First-principles data

MgxCa1−xS (x = 0.492) (space group Fm-3m, No. 225), disordered solid solution by r2SCAN meta-GGA -> E_f -2.03 eV per atom
amorphous 47.1La2O3-52.9TiO2 (mol%) by r²SCAN with HSE06's shift (remark: a learned potential made the glass) -> calculated Tauc gap energy ET 4.691 eV, refractive index (633 nm) 2.105
TaNbCu3Al3 (space group P4mm, No. 99), under biaxial strain of +1.5% in the (001) plane by HSE06 hybrid DFT -> mean atomic volume 15.0 Å^3/atom
amorphous 65.9SiO2-17.6La2O3-16.5TiO2 (mol%) by r²SCAN+rVV10 (remark: a learned potential made the glass) -> mass density ρm 3.97 g/cc